Simulation summary

At the DFT-r2SCAN level, tetragonal K₄TcO₅ (I4) shows a Vzz(K) of -3.46 ×10²¹ V/m², a (Vxx − Vyy)/Vzz at the K site of 0.58, an abs(CQ) for K of 5.05 MHz, a highest K NQR frequency of 2.66 MHz, a Vzz(Tc) of 34.1 ×10²¹ V/m² and a (Vxx − Vyy)/Vzz at the Tc site of 0.00.

According to DFT-r2SCAN, monoclinic SrZn₂Ge₂ (C2/m) has a Vzz(Sr) of 1.89 ×10²¹ V/m², a (Vxx − Vyy)/Vzz at the Sr site of 0.22, an abs(CQ) for Sr of 13.9 MHz, a highest Sr NQR frequency of 2.31 MHz, a Vzz(Zn) of 1.49 ×10²¹ V/m² and a (Vxx − Vyy)/Vzz at the Zn site of 0.92.